Simulation summary

With r2SCAN+rVV10, we obtain for Re(0001) on PbWO4(101) (scheelite structure) (remark: this method failed a lab check: a work of adhesion's change between two substrates) a work of separation of 0.86 J/m², a work of adhesion (at most twice the metal's surface energy) of 0.86 J/m² and a contact angle of 137 degrees. With r²SCAN, we obtain for Cs<sub>3</sub>CuSiTe<sub>4</sub> (space group P2<sub>1</sub>2<sub>1</sub>2<sub>1</sub>) (temperature: 300) a lattice thermal conductivity along c at 300 K by the Boltzmann equation in r2SCAN of 0.26 W/(m K). Calculations on Ca<sub>2</sub>CoO<sub>4</sub> (space group Immm) with r2SCAN+U yield an interband ε2 (0.5 eV) of 4.5, an interband ε2 (0.75 eV) of 3.1, an interband ε2 (1 eV) of 3.2, an interband ε2 (1.25 eV) of 5.0, an interband ε2 (1.5 eV) of 5.7 and an interband ε2 (2 eV) of 5.5. Calculations on Pd 3d core-level photoemission in CrPd<sub>5</sub>As (space group P4/mmm) (reference: palladium, in space group 225) with r²SCAN yield a binding energy from the Fermi level of 336.04 eV, a binding energy shift of 0.96 eV, an initial state part of the shift of 0.42 eV and a screening part of the shift of 0.54 eV. Calculations on an As monovacancy in Cd<sub>2</sub>Ge<sub>2</sub>As<sub>3</sub>P (space group C2) (Wyckoff 4c, x = 0.25, y = 0.26, z = 0.72) with r2SCAN+rVV10 with HSE06 band edges (remark: further charges may be stable) yield a transition level above valence band (0/-1) of 0.18 eV and a transition level below conduction band (0/-1) of 0.64 eV. Calculations on CaGe4O9 (space group C2) (at 600 K) with r²SCAN yield a frequency below which heat is carried (50%) of 73 cm-1 and a frequency below which heat is carried (90%) of 310 cm-1. Calculations on Gd<sub>2</sub>Zn<sub>2</sub>SbAsO<sub>2</sub> (space group P4mm) with r²SCAN yield an electron mass (in the ab plane) of 0.20 m_e and an electron mass (along c) of 1.9 m_e. With r2SCAN+rVV10, we obtain for copper(II) hexafluoroarsenate (Cu(AsF<sub>6</sub>)<sub>2</sub>) (space group P-1) an elastic constant (C44) of 14.4 GPa, an elastic constant (C55) of 18.4 GPa, an elastic constant (C66) of 15.5 GPa, an elastic constant (C14) of -0.3 GPa, an elastic constant (C15) of -1.4 GPa and an elastic constant (C16) of 1.3 GPa.